Calculated properties

Crystal; Space group; Theory; Remark; Net moment per formula unit [μB]
rubidium silver selenide RbAg₃Se₂; C2/m; r2SCAN+rVV10; -; 0.00
lithium hafnium titanium oxide LiHfTiO₄; Imma; DFT-r2SCAN; -; 0.00
nickel selenide Ni₃Se₄; P-1; DFT-r2SCAN; -; 0.00
Ti12Al4C9; C2/m; DFT-r2SCAN; -; 0.00
CoMn2NbO6; P1; DFT-r2SCAN; another spin order may be lower; 2.0
manganese iron boride MnFe₂B₃; P2₁/c; DFT-r2SCAN; -; 6.35
Co-Au-Sn compound Co₃AuSn₂; P-3m1; r2SCAN+rVV10; another spin order may be lower; 3.27
Fe₂CsP₆O₁₈; Cm; DFT-r2SCAN; another spin order may be lower; 8.99
cesium tin telluride Cs₂Sn₂Te₃; I2₁3; DFT-r2SCAN; -; 0.00
Na2MgMnSe4; P21/m; DFT-r2SCAN; the magnetic order is undecided; 3.1
lithium boride LiB; Pmma; DFT-PBEsol; -; 0.00
CdI2-type MnO₂; -; r2SCAN+U+rVV10; -; 3.0
lanthanum aluminum oxide La₄Al₂O₉; P2₁/c; DFT-HSE06; -; 0.00
Fe-Cu-Pt-Pd compound FeCu₂Pt₂Pd₄; Imm2; DFT-r2SCAN; another spin order may be lower; 4.68
CuZnCdMgO₄; Pm; DFT-PBEsol; another spin order may be lower; 0.99
MnFe2; Fmmm; DFT-r2SCAN; another spin order may be lower; 5.41